crystal; space group; method; result
Ba8Sr7TcO2(O2)15; P1; r²SCAN; "unit-cell volume 759.8 Å³; number of formula units Z 1"
monoclinic Ag5BiSe4; C2/m; r²SCAN; unit-cell volume (20 atoms) 460.4 Å³